Calculated properties

B1 lanthanum antimonide by BEEF-vdW -> cell volume (8 atoms) 285.8 Å³
Al₆Cu₂Ru (Cmcm, #63) by PBEsol -> cell volume 580.3 Å³, number of atoms in the cell 36, volume per atom 16.12 Å³
PbTa₃ (I4̄2m, #121) by SevenNet-l3i5 (machine-learned potential) -> cell volume (Z = 8) 641.7 Å³
GaAlAg₂S₄ (C2, #5) by HSE06 -> cell volume 344.5 Å³, number of atoms in the cell 16